First-principles data

C2GaN4Na in Pnma
functional: r²SCAN+rVV10
bulk modulus B0: 52 GPa

AgCs5O2Te in P4/mmm, neutral Te on the Ag site (TeAg), 36-atom simulation cell
functional: r2SCAN
total magnetic moment per cell: 1 μ_B
largest local magnetic moment (spin contribution): 0.251 μ_B

K5O5Pa in C2/m
functional: r²SCAN shifted to the HSE06 gap
zero-frequency electronic refractive index: 1.72
high-frequency dielectric constant: 2.97
real refractive index (589 nm): 1.76
long-wavelength birefringence: 0.044
birefringence at 589 nm: 0.046
Abbe number (νd): 31

AuK3O3 in P21/c
functional: r2SCAN
number of 3p electrons per potassium atom in filled states: 5.9
occupied K 3p band centre relative to the VBM: -13.06 eV
number of 5d electrons per gold atom in filled states: 8.8
occupied Au 5d band centre relative to the VBM: -4.21 eV
number of 2p electrons per oxygen atom in filled states: 5.1
occupied O 2p band centre relative to the VBM: -1.88 eV

Si11Y8 in Imm2, single gallium impurity atom
functional: r2SCAN
remark: it replaces Si; with a chemical potential of -0.2 eV for the replaced atom
enthalpy of solution from the pure element: -0.33 eV

amorphous GeS
functional: r²SCAN+rVV10
remark: a learned potential made the glass; this method failed its lab check; its conductivities tend to be low
κAF(100 K): 0.210 W m-1 K-1
κAF(150 K): 0.234 W m-1 K-1
κAF(200 K): 0.246 W m-1 K-1
κAF(250 K): 0.253 W m-1 K-1
κAF(400 K): 0.260 W m-1 K-1
κAF(500 K): 0.262 W m-1 K-1

cubic BN, C–C defect pair (CB–CN)
functional: HSE06
remark: at or just beyond a band edge in HSE06
ε(0/2-) − Ev: 5.92 eV
Ec − ε(0/2-): -0.13 eV

CeRuIn2 in Cmcm
functional: r2SCAN
unscreened Drude plasma energy: 2.29 eV
smallest principal Drude plasma energy ħω_p: 1.72 eV
lowest-energy plasmon: 12.28 eV
solar absorptance at zero transmittance: 48 %
visible light transmittance of a 10 nm film: 23 %
energy width ΔE of the hyperbolic window: 0.00 eV